Computed values

[r2SCAN+U] Li2Cu3O4 (C2/m): density = 5.22 g/cm³, energy above competing phases = 14 meV/atom
[r2SCAN+rVV10] CsSiCl3 (R3m): density = 2.85 g/cm³, energy above competing phases = 182 meV/atom, cohesive energy = 3.42 eV/atom
[r2SCAN+rVV10] barium platinum arsenide (Ba2PtAs3) (Fmmm): density = 7.09 g/cm³
[r²SCAN] NiAs-type ScTe, uniaxially strained by -2.4% along [11-20]: density = 5.627 g/cm³, mean distance to the nearest neighbour = 2.939 Å, shortest distance from Sc to its first shell of neighbours = 2.939 Å, longest distance from Sc to its first shell of neighbours = 2.953 Å, mean transverse strain = 0.671 % [measured: unstrained ScTe (hexagonal, P63/mmc): density 5.65 g/cm³ (298 K)]
[r²SCAN] Ba-Au-Zn-Sn compound Ba2AuZn3Sn4 (P-4m2): density = 7.37 g/cm³
[r²SCAN] nickel palladium silicide (Ni2Pd2Si) (Cmmm), 1/1 superlattice: density = 8.916 g/cm³, mean distance to the nearest neighbour = 2.337 Å, lattice constant a = 3.540 Å, lattice constant b = 9.652 Å, lattice constant c = 3.906 Å, mean distance from Pd to its 2 nearest neighbours = 2.399 Å
[r2SCAN+rVV10] CNS2F5 (P-1): density = 2.37 g/cm³, energy above competing phases = 324 meV/atom, cohesive energy = 3.63 eV/atom
[r2SCAN+rVV10] cesium barium oxide (Cs2Ba2O3) (P2_1/c): density = 5.16 g/cm³, energy above competing phases = 41 meV/atom, cohesive energy = 4.17 eV/atom
[r²SCAN] iron tin nitride (Fe7SnN2) (P4/mmm): density = 7.74 g/cm³
[r2SCAN+rVV10] magnesium vanadium sulfide (Mg3VS4) (I4/mmm): density = 3.06 g/cm³, energy above competing phases = 37 meV/atom, cohesive energy = 4.41 eV/atom
[r2SCAN+rVV10] LaSiON glass (36.2 at.% La, 4.9 at.% Si, 48.3 at.% O and 10.6 at.% N) (remark: a learned potential made the glass): density = 5.94 g/cm³
[r2SCAN+rVV10] silicon aluminum oxide glass (Al/(Si+Al) = 0.47) (remark: a learned potential made the glass): density = 2.539 g/cm³, Young's modulus = 82.763 GPa, mean coordination of the cations = 4.162, mean bond length = 1.703 Å, formation energy = -3.027 eV/atom
[r2SCAN+rVV10] CH3NH3Na2InSi(BF4)2F6 (R3m): density = 2.60 g/cm³, cohesive energy = 4.51 eV/atom
[r2SCAN+rVV10] TlScO2(OH)2 (Pm): density = 5.76 g/cm³, energy above competing phases = 74 meV/atom, cohesive energy = 4.66 eV/atom
[a learned potential] amorphous Si-Ti-Y-O (cation ratio Si:Ti:Y = 88:7:5): density = 2.339 g/cm³, number density = 65.333 atoms/nm³, mean coordination of the cations = 4.109
[r²SCAN] In5As3Sb2 (R3m): density = 5.555 g/cm³, mean distance to the nearest neighbour = 2.683 Å, lattice constant a = 4.450 Å, lattice constant c = 54.52 Å, mean distance from the In site to its 4 nearest neighbours = 2.727 Å